Computed values

HgNi2TeO6 (R3) by r2SCAN+U -> volume 11.5 Å³ per atom
Ba2FeScO5 (Cmc21) by r2SCAN+U -> mean Bader charge (Ba) 1.55 e, mean Bader charge (Fe) 1.73 e, mean Bader charge (Sc) 2.03 e, mean Bader charge (O) -1.37 e
BaSn3 (P63/mmc), (0001) surface by DFT-r2SCAN -> work function 3.51 eV
AlPt<sub>2</sub>SbTi<sub>2</sub> (I-42d, no. 122) by DFT-r2SCAN -> electronic permittivity 18.3, ionic permittivity 5.58, refractive index 4.27, birefringence 0.011, reflectance below the gap 0.385, electronic polarisability 23.0 Å³ per formula unit